Calculated properties

When filled skutterudite YFe4P12 is calculated with r²SCAN, the states at the Fermi level per eV per atom of its element (Y 4d) is 0.066, the states at the Fermi level per eV per atom of its element (Fe 3d) is 0.72 and the states at the Fermi level per eV per atom of its element (P 3p) is 0.23.
We ran r2SCAN+rVV10 on C13H16O2 (P-1) and found that its electron mass (at 23° from the normal to the bc plane) is 9.6 m_e, its electron mass (at 19° from [110]) is 20 m_e and its electron mass (at 6° from [01−1]) is 27 m_e.
When SrS3O9 (P21) is calculated with r²SCAN, the distance to the next valence band is 0.00 eV.
We ran LDA on the (11-20) surface of NaLuSe2 (R-3m) (4.0 Å film) and found that its surface electron affinity is 3.44 eV.
When a Zn interstitial in rutile TiO2 is calculated with HSE06 (remark: further charges may be stable), the emission width at 300 K (hole capture at charge +1) is 0.65 eV.
When Cs2KCu2Cl6 (C2/m) is calculated with r2SCAN+rVV10, the site moments (Cu) is 0.34 μB.
When Bi2CuInO6 (C2/m) is calculated with r2SCAN+rVV10, the volume is 13.8 Å³/atom.
We ran r²SCAN on Ca3BC17 (Amm2) and found that its shear modulus is 89 GPa and its Young's modulus is 227 GPa.
When Ba3Ag2As4 (C2/m) is calculated with r2SCAN+rVV10, the interband ε2 (3 eV) is 11 and the interband ε2 (5 eV) is 6.5.
We ran PBEsol on Sn3AuN (Pm-3m) and found that its longitudinal speed of sound in a polycrystal is 3.028 km/s, its transverse speed of sound in a polycrystal is 1.087 km/s and its elastic Debye temperature is 132.1 K.
When FeF2 (C2/m) is calculated with r2SCAN+U, the net magnetic moment is 0.44 μB/atom. Experiment gives FeF2 (amorphous) a saturation moment per atom of 1.3 μB (film, approximate; saturated at high field, below 21 K, magnetization).
When SiCN2 (Pmn21) (+1% (001) biaxial strain) is calculated with PBEsol, the static dielectric constant is 8.5.
We ran r²SCAN on Rh5Co (P-3m1) and found that its volume is 13.4 Å³/atom.
We ran r2SCAN+rVV10 on KTlCeBr6 (P42nm) and found that its mean Bader charge (K) is 0.85 e, its mean Bader charge (Tl) is 0.73 e, its mean Bader charge (Ce) is 2.06 e and its mean Bader charge (Br) is -0.61 e.
We ran PBEsol on AgCuC2 (C2/m) and found that its volume is 11.3 Å³/atom.
When La3AgSnSe7 (P63) is calculated with r2SCAN+rVV10, the gap slope with pressure is -37.5 meV/GPa, the calculated gap slope with log volume is 2.08 eV, the calculated least direct gap slope with log volume is 0.78 eV and the hydrostatic bulk modulus is 55.6 GPa.